DFT results

We ran TM on MgAgP in #129 and found that its volume of the conventional unit cell (6 atoms) is 103.2 Å³. When Mg3Mn3Se4Te2 in #156 is calculated with HSE06 (remark: not the ground state), the volume of the conventional unit cell is 342.1 Å³ and the number of formula units Z is 1. When lithium cesium chromate in #216 is calculated with PBE, the volume of the conventional unit cell (28 atoms) is 557.0 Å³. When SnZn3O4 in P3m1 is calculated with MACE-MPA-0 (machine-learned potential), the volume of the conventional unit cell (8 atoms) is 110.6 Å³ and the volume per atom is 13.82 Å³.